Calculated properties

crystal	space group	theory	isochoric heat capacity (50 K) [J/(mol K)]	isochoric heat capacity (100 K) [J/(mol K)]	isochoric heat capacity (200 K) [J/(mol K)]	isochoric heat capacity (298 K) [J/(mol K)]	isochoric heat capacity (600 K) [J/(mol K)]	isochoric heat capacity (1000 K) [J/(mol K)]	measured
Nb₂C	P3̄m1, #164	DFT (r2SCAN)	7.2	26.7	48.3	58.8	69.9	72.9	Nb2C (phase not stated): heat capacity = 14.48 cal/(mol K) (298 K)